With GGA-PBEsol, we obtain for Au$_{2}$ScYO$_{6}$ [P2/m, no. 10] a conventional cell volume (Z = 1) of 135.4 Å³. Calculations on Te$_{3}$S [P3$_{1}$21, no. 152] with r2SCAN+rVV10 yield a conventional cell volume of 376.8 Å³ and a number of formula units Z of 3. With r²SCAN, we obtain for K2Na3SiP3 [Pnma] a cell volume of 912.6 Å³, a number of formula units Z of 4 and a volume per atom of 25.35 Å³. With PET-MAD-S 1.6+D3(BJ) (machine-learned potential), we obtain for t-Te a unit cell volume of 104.7 Å³, a number of atoms in the cell of 3 and a volume per atom of 34.91 Å³. Calculations on Ga4Al4P5As3 [P3m1] with PET-OMat-S (machine-learned potential) yield a cell volume of 350.3 Å³ and a number of formula units Z of 1. With r2SCAN+rVV10, we obtain for LiNH$_{11}$B$_{3}$ [Cc, no. 9] a unit cell volume (64 atoms) of 538.9 Å³ and a volume per atom of 8.420 Å³. With GGA-PBE, we obtain for WK$_{2}$Br$_{3}$Cl$_{3}$ [Fmm2, no. 42] a unit-cell volume (36 atoms) of 1094 Å³. Calculations on IrCdRbBr$_{4}$Cl$_{2}$ [C2, no. 5] with PET-MAD-S 1.6 (machine-learned potential) yield a unit cell volume of 591.2 Å³ and a number of formula units Z of 2. Calculations on AlTi$_{4}$N$_{5}$ [R-3m, no. 166] with SevenNet-l3i5 (machine-learned potential) yield a conventional cell volume (hexagonal axes, Z = 3) of 284.3 Å³. With r²SCAN, we obtain for CdNa$_{4}$OF$_{4}$ [P4/mmm, no. 123] a unit cell volume (Z = 2) of 246.8 Å³. With GGA-PBEsol, we obtain for Ti$_{2}$ZrHfSe$_{8}$ [C222, no. 21] a unit cell volume (24 atoms) of 561.6 Å³. Calculations on hcp Sr [P63/mmc] with GGA-PBEsol yield a unit cell volume of 104.5 Å³, a number of atoms in the cell of 2 and a volume per atom of 52.25 Å³. With HSE, we obtain for defect chalcopyrite In$_{2}$HgTe$_{4}$ [I-4, no. 82] a cell volume V (14 atoms) of 505.8 Å³. Calculations on GeSi$_{2}$O$_{6}$ [C2, no. 5] with GGA-PBE yield a unit cell volume of 245.5 Å³, a number of formula units Z of 2 and a volume per atom of 13.64 Å³. With r²SCAN, we obtain for Ga$_{3}$Sc$_{5}$ [P6$_{3}$/mcm, no. 193] a volume of the unit cell of 336.0 Å³ and a number of atoms in the cell of 16. With GGA-PBEsol, we obtain for BaCl$_{2}$ [Pnma, no. 62] a unit-cell volume (Z = 4) of 338.6 Å³ and a volume per atom of 28.21 Å³. Calculations on LiTiOF [Pc] with r²SCAN yield a unit cell volume of 154.4 Å³ and a number of formula units Z of 4. With GGA-PBEsol, we obtain for CeCoNiSb2 [P4/nmm] a volume of the conventional unit cell (Z = 2) of 186.5 Å³ and a volume per atom of 18.65 Å³. Calculations on AlB2P2Sb [P3m1] with vdW-DF3-opt1 yield a unit-cell volume (6 atoms) of 101.0 Å³. Calculations on MnHg$_{8}$Ag$_{8}$Sb$_{7}$Se$_{16}$ [P1, no. 1] with r2SCAN+rVV10 yield a cell volume (40 atoms) of 1076 Å³ and a volume per atom of 26.89 Å³. Calculations on RhLi$_{5}$N$_{4}$ [P4/m, no. 83] with r²SCAN yield a volume of the unit cell (10 atoms) of 82.70 Å³. Calculations on Fe$_{3}$Ge [Pm-3m, no. 221] with DFT-LDA yield a cell volume V of 44.30 Å³ and a number of atoms in the cell of 4. With r²SCAN, we obtain for ZnBa$_{2}$ [I4/mmm, no. 139] a cell volume of 262.6 Å³ and a number of atoms in the cell of 6. Calculations on tetragonal Ni$_{2}$BaAs$_{2}$ [I4/mmm, no. 139] with GGA-PBEsol yield a unit-cell volume (Z = 2) of 194.7 Å³. With r²SCAN, we obtain for Co$_{2}$LaGe$_{2}$ [I4/mmm, no. 139] a unit-cell volume of 173.4 Å³ and a number of atoms in the cell of 10. With PET-MAD-S 1.6 (machine-learned potential), we obtain for Hg$_{3}$ZnCd$_{2}$Mg$_{2}$Te$_{8}$ [Cm, no. 8] a unit cell volume of 1088 Å³ and a number of formula units Z of 2. Calculations on Ga$_{4}$La$_{3}$ClF [R3m, no. 160] with r2SCAN+rVV10 yield a cell volume V (hexagonal axes, 27 atoms) of 634.2 Å³. Calculations on Al$_{4}$SbAs$_{3}$ [P-43m, no. 215] with r2SCAN+rVV10 yield a unit cell volume of 194.1 Å³ and a number of formula units Z of 1. With SevenNet-0 (machine-learned potential), we obtain for Cu$_{2}$PtSc [P4/mmm, no. 123] (remark: doubtful: it relaxed to a cell whose proportions differ from the given one's by over 8%) a conventional cell volume of 59.50 Å³, a number of atoms in the cell of 4 and a volume per atom of 14.88 Å³. Calculations on SnCd$_{2}$SiP$_{4}$ [I-4, no. 82] with r²SCAN yield a unit cell volume of 373.1 Å³ and a number of atoms in the cell of 16. Calculations on C54 TiSi$_{2}$ [Fddd, no. 70] with r²SCAN yield a unit cell volume (24 atoms) of 335.7 Å³. With MACE-MPA-0 (machine-learned potential), we obtain for CdHgS2 [P4/mmm] a volume of the unit cell of 85.97 Å³ and a number of formula units Z of 1.